DFT results

Zn3InGaO6 [Cm] | r²SCAN | elastic tensor component C<sub>46</sub> 4.5 GPa
Ag<sub>2</sub>Te<sub>2</sub>S [C2/m] | r2SCAN+rVV10 | elastic tensor component C<sub>46</sub> -1.0 GPa
triarsenic acid (H<sub>5</sub>As<sub>3</sub>O<sub>10</sub>) [P-1] | r2SCAN+rVV10 | elastic tensor component C<sub>11</sub> 108 GPa | elastic tensor component C<sub>12</sub> 3.5 GPa | elastic tensor component C<sub>13</sub> 26.5 GPa | elastic tensor component C<sub>22</sub> 68.7 GPa | elastic tensor component C<sub>23</sub> 17.3 GPa | elastic tensor component C<sub>33</sub> 49.8 GPa
ZrWMn [Imma] | r²SCAN | elastic tensor component C<sub>44</sub> 62.7 GPa | elastic tensor component C<sub>55</sub> 77.3 GPa | elastic tensor component C<sub>66</sub> 71.3 GPa
Ni<sub>3</sub>S [C2/m] | r²SCAN | elastic tensor component C<sub>44</sub> 48.2 GPa | elastic tensor component C<sub>55</sub> 50.1 GPa | elastic tensor component C<sub>66</sub> 65.6 GPa | elastic tensor component C<sub>15</sub> 19.8 GPa | elastic tensor component C<sub>25</sub> 14.2 GPa | elastic tensor component C<sub>35</sub> -3.7 GPa
SrNb2Ir2 [I4/mmm] | r²SCAN | elastic tensor component C<sub>11</sub> 241 GPa | elastic tensor component C<sub>12</sub> 118 GPa | elastic tensor component C<sub>13</sub> 97.9 GPa | elastic tensor component C<sub>33</sub> 180 GPa | elastic tensor component C<sub>44</sub> 49.3 GPa | elastic tensor component C<sub>66</sub> 72.8 GPa
C<sub>11</sub>H<sub>19</sub>ClNNbOSi [P-1] | r2SCAN+rVV10 | elastic tensor component C<sub>45</sub> -0.9 GPa | elastic tensor component C<sub>46</sub> -0.9 GPa | elastic tensor component C<sub>56</sub> -1.4 GPa
MgFe<sub>2</sub>B<sub>6</sub> [Immm] | r²SCAN | elastic tensor component C<sub>11</sub> 407 GPa | elastic tensor component C<sub>12</sub> 97.9 GPa | elastic tensor component C<sub>13</sub> 93.0 GPa | elastic tensor component C<sub>22</sub> 257 GPa | elastic tensor component C<sub>23</sub> 215 GPa | elastic tensor component C<sub>33</sub> 448 GPa
Pt<sub>2</sub>GeO<sub>6</sub> [C2/m] | r2SCAN+rVV10 | elastic tensor component C<sub>46</sub> 66.2 GPa
Mn<sub>2</sub>Al<sub>3</sub> [P-1] | r²SCAN | elastic tensor component C<sub>44</sub> 54.0 GPa | elastic tensor component C<sub>55</sub> 82.8 GPa | elastic tensor component C<sub>66</sub> 79.9 GPa | elastic tensor component C<sub>14</sub> 0.6 GPa | elastic tensor component C<sub>15</sub> 8.6 GPa | elastic tensor component C<sub>16</sub> -12.2 GPa
C<sub>8</sub>H<sub>8</sub>CdN<sub>4</sub>S<sub>2</sub> [C2/c] | r2SCAN+rVV10 | elastic tensor component C<sub>46</sub> 2.1 GPa
Ti<sub>2</sub>Nb<sub>3</sub>Pd [P-1] | r²SCAN | elastic tensor component C<sub>24</sub> -0.9 GPa | elastic tensor component C<sub>25</sub> 1.9 GPa | elastic tensor component C<sub>26</sub> 4.8 GPa | elastic tensor component C<sub>34</sub> 0.7 GPa | elastic tensor component C<sub>35</sub> -0.3 GPa | elastic tensor component C<sub>36</sub> -4.5 GPa
Ba<sub>3</sub>Pt [Cmmm] | r2SCAN+rVV10 (remark: elastically unstable) | elastic tensor component C<sub>11</sub> 34.9 GPa | elastic tensor component C<sub>12</sub> 8.8 GPa | elastic tensor component C<sub>13</sub> 4.4 GPa | elastic tensor component C<sub>22</sub> 17.5 GPa | elastic tensor component C<sub>23</sub> 5.3 GPa | elastic tensor component C<sub>33</sub> 30.3 GPa
SrLaMnTiO<sub>6</sub> [P1] | r2SCAN+U | elastic tensor component C<sub>11</sub> 258 GPa | elastic tensor component C<sub>12</sub> 113 GPa | elastic tensor component C<sub>13</sub> 115 GPa | elastic tensor component C<sub>22</sub> 272 GPa | elastic tensor component C<sub>23</sub> 113 GPa | elastic tensor component C<sub>33</sub> 261 GPa
CoIr<sub>2</sub> [Cm] | r²SCAN | elastic tensor component C<sub>44</sub> 159 GPa | elastic tensor component C<sub>55</sub> 159 GPa | elastic tensor component C<sub>66</sub> 137 GPa | elastic tensor component C<sub>15</sub> -31.6 GPa | elastic tensor component C<sub>25</sub> 7.7 GPa | elastic tensor component C<sub>35</sub> 19.0 GPa
Y2MgAl2 [Cmmm] | r²SCAN | elastic tensor component C<sub>11</sub> 123 GPa | elastic tensor component C<sub>12</sub> 36.7 GPa | elastic tensor component C<sub>13</sub> 44.2 GPa | elastic tensor component C<sub>22</sub> 101 GPa | elastic tensor component C<sub>23</sub> 36.2 GPa | elastic tensor component C<sub>33</sub> 74.8 GPa
Ca2InAl [Amm2] | r²SCAN | elastic tensor component C<sub>44</sub> 16.6 GPa | elastic tensor component C<sub>55</sub> 40.0 GPa | elastic tensor component C<sub>66</sub> 40.1 GPa
Y<sub>3</sub>Mg<sub>3</sub>PtSi<sub>2</sub> [P-62m] | r²SCAN | elastic tensor component C<sub>11</sub> 142 GPa | elastic tensor component C<sub>12</sub> 37.2 GPa | elastic tensor component C<sub>13</sub> 58.8 GPa | elastic tensor component C<sub>33</sub> 137 GPa | elastic tensor component C<sub>44</sub> 75.5 GPa
Ba3Bi2 [I-42d] | r2SCAN+rVV10 | elastic tensor component C<sub>11</sub> 49.2 GPa | elastic tensor component C<sub>12</sub> 9.7 GPa | elastic tensor component C<sub>13</sub> 11.5 GPa | elastic tensor component C<sub>33</sub> 50.3 GPa | elastic tensor component C<sub>44</sub> 12.8 GPa | elastic tensor component C<sub>66</sub> 11.4 GPa
ZrMnGa<sub>5</sub> [P4/mmm] | r²SCAN | elastic tensor component C<sub>11</sub> 174 GPa | elastic tensor component C<sub>12</sub> 26.0 GPa | elastic tensor component C<sub>13</sub> 79.6 GPa | elastic tensor component C<sub>33</sub> 152 GPa | elastic tensor component C<sub>44</sub> 61.0 GPa | elastic tensor component C<sub>66</sub> 46.3 GPa
SrCaZnP<sub>2</sub> [Cmc2<sub>1</sub>] | r²SCAN | elastic tensor component C<sub>44</sub> 33.5 GPa | elastic tensor component C<sub>55</sub> 44.3 GPa | elastic tensor component C<sub>66</sub> 49.5 GPa
Mg8Au [I4/mmm] | r²SCAN | elastic tensor component C<sub>11</sub> 65.1 GPa | elastic tensor component C<sub>12</sub> 30.0 GPa | elastic tensor component C<sub>13</sub> 46.9 GPa | elastic tensor component C<sub>33</sub> 49.2 GPa | elastic tensor component C<sub>44</sub> 39.5 GPa | elastic tensor component C<sub>66</sub> 29.5 GPa
Y<sub>3</sub>CBi [Cmmm] | r²SCAN | elastic tensor component C<sub>44</sub> 44.8 GPa | elastic tensor component C<sub>55</sub> 37.5 GPa | elastic tensor component C<sub>66</sub> 32.6 GPa
Ca<sub>2</sub>LaRh [Cmcm] | r²SCAN | elastic tensor component C<sub>11</sub> 71.5 GPa | elastic tensor component C<sub>12</sub> 18.1 GPa | elastic tensor component C<sub>13</sub> 20.7 GPa | elastic tensor component C<sub>22</sub> 40.5 GPa | elastic tensor component C<sub>23</sub> 11.9 GPa | elastic tensor component C<sub>33</sub> 45.7 GPa